DFT results

## LaHSe (No. 187)
r2SCANh results
total spin moment: 0.00 μB per formula unit

## stannite CZGeSe (No. 121)
HSEsol results
total magnetic moment per formula unit: 0.00 μB

## tungstic oxide (No. 11)
r2SCAN+D4 results
total magnetization: 0.00 μB per formula unit

## RbLiLu₂S₄ (No. 166)
r2SCAN+rVV10 results
total spin moment per formula unit: 0.00 μB

## HgMn₄Te₄ (No. 139)
DFT-HSE06 results
total spin moment: 0.00 μB per formula unit

## CaC2-type LuC2 (I4/mmm)
DFT-PBE results
magnetic moment: 0.00 μB per formula unit

## SrRuTeO₆ (No. 149)
r2SCAN+SOC results
remark: other calculations of this phase find no net moment
magnetic moment per formula unit: 1.99 μB

## Cs₃Rb₂VF₉ (No. 2)
r2SCAN+U results
net magnetic moment: 1.00 μB per formula unit